Computed values

[DFT (r2SCAN)] Ag2YBiS4 (R-3m): unit cell volume (hexagonal axes) = 523.7 Å³, number of atoms in the cell = 24
[DFT (PBEsol)] Na2SiN2 (C2/m) (remark: doubtful: it relaxed to a cell whose proportions differ from the given one's by over 8%): volume of the unit cell = 153.7 Å³, number of atoms in the cell = 10, volume per atom = 15.37 Å³
[DFT (r2SCAN)] Ti5P3 (P63/mcm): unit cell volume = 231.2 Å³, number of formula units Z = 2
[DFT (PBE)] Hf3VO8 (Cm): volume of the conventional unit cell = 336.2 Å³, number of atoms in the cell = 24
[r2SCAN+rVV10] PbSn3O8 (C222): unit cell volume = 337.2 Å³, number of formula units Z = 2
[PET-MAD-S 1.6 (machine-learned potential)] Mg2AsTe2 (P63/mmc): cell volume V (Z = 2) = 255.2 Å³, volume per atom = 25.52 Å³
[DFT (r2SCAN)] La2RhPdP2 (P-6m2): cell volume V (Z = 1) = 125.4 Å³
[DFT (r2SCAN)] Ba3Ca2Si2N6 (C2/c): unit cell volume (Z = 4) = 895.4 Å³
[DFT (PBEsol)] KRhSe2 (R-3m): unit-cell volume (hexagonal axes) = 267.5 Å³, number of formula units Z = 3
[DFT (r2SCAN)] Cd2Mg5Te7 (R3m): cell volume V (hexagonal axes, Z = 3) = 1436 Å³
[r2SCAN+D3(BJ)-ATM] Cs2TiIBr4Cl (I4mm): cell volume (Z = 2) = 633.5 Å³
[DFT (PBE)] ScAl2As3 (P-6m2): cell volume = 116.0 Å³, number of atoms in the cell = 6, volume per atom = 19.33 Å³
[DFT (LDA)] RhO2 (P42/mnm): unit-cell volume = 59.98 Å³, number of atoms in the cell = 6, volume per atom = 9.996 Å³
[DFT (PBEsol)] Sn3Si3GeC3 (Cm): volume of the unit cell = 335.9 Å³, number of atoms in the cell = 20
[DFT (r2SCAN)] HfTaTc2 (Fm-3m): unit cell volume (16 atoms) = 263.7 Å³
[r2SCAN+rVV10] ThNiSi (I41md): cell volume (Z = 4) = 230.9 Å³, volume per atom = 19.24 Å³
[DFT (PBEsol)] NiRh3Co4 (P4mm): unit cell volume (Z = 1) = 93.34 Å³
[DFT (r2SCAN)] La2IrCu (Amm2): cell volume = 195.0 Å³, number of formula units Z = 2
[PET-OMat-S (machine-learned potential)] GeSb2S2Te2 (Imm2): cell volume = 408.6 Å³, number of formula units Z = 2
[DFT (r2SCAN)] LaCuO2 (P63/mmc): conventional cell volume = 144.7 Å³, number of atoms in the cell = 8
[DFT (PBE)] wurtzite ZnS: conventional cell volume = 80.52 Å³, number of formula units Z = 2, volume per atom = 20.13 Å³
[DFT (PBEsol)] LaY3HfZr3O14 (R-3m): unit cell volume (hexagonal axes) = 868.8 Å³, number of formula units Z = 3
[DFT (r2SCAN)] Ta2Nb9 (C2/m): cell volume V (Z = 2) = 395.8 Å³
[revTPSS] InBN2 (P3m1): cell volume V = 42.19 Å³, number of formula units Z = 1, volume per atom = 10.55 Å³